First-principles data

Crystal & Space group & Method & Result \\
\hline
PdAl & P213 & AM05 & unit cell volume 113.9 Å³; number of formula units Z 4 \\
InGa3As2Sb2 & P-4m2, #115 & PET-OMat-S (machine-learned potential) & unit cell volume 226.7 Å³; number of atoms in the cell 8 \\